4H-SiC, gap: HSE06, wavelength: 532, pitch: 239, height: 266
functional: an index that was given by hand
remark: with an index that was given by hand
flat-lens zone efficiency η under 532 nm illumination: 67 %
532 nm refractive index (RI) of the film: 2.68
extinction coefficient k of the film at 532 nm: 0.00

TiCaO₃ (R-3)
functional: Meep, on r2SCAN with the gap of HSE06
flat-lens zone efficiency η under 532 nm illumination: 30.3 %